Calculated properties

Within r2SCAN, tetragonal HfHg intermetallic (space group I4_1/amd, #141) is found to have a cell volume V (8 atoms) of 169.0 Å³ and a volume per atom of 21.12 Å³.